Calculated properties

At the r²SCAN+SOC level, CaCuSb (space group P63/mmc) (remark: The undoped crystal's own electrons and holes change the coefficient by 10 μV/K or more up to 10¹⁹ per cm³ at 300 K, up to 10²⁰ at 600 K and up to 10²⁰ at 900 K, and the second set's often at heavier doping and lower temperature too. Those values, of which some even have their sign reversed, hang on the overlap, and on giving electrons and holes the same relaxation time. r2SCAN can close a real gap. HSE06 gives these bands a gap of 0.11 eV) shows an intrinsic Seebeck coefficient at 300 K of -43 μV/K, an intrinsic Seebeck coefficient at 600 K of -25 μV/K and an intrinsic Seebeck coefficient at 900 K of -10 μV/K.
According to GGA-PBEsol, ScIrRuB2 (space group I-4m2) has a heat of formation of -0.61 eV/atom.